Calculations on Na<sub>4</sub>Co<sub>7</sub>O<sub>16</sub> in P2<sub>1</sub> with DFT (r2SCAN) (remark: doubtful: two programs disagree under PBEsol) yield a net magnetic moment μ of 0.41 Bohr magnetons per atom.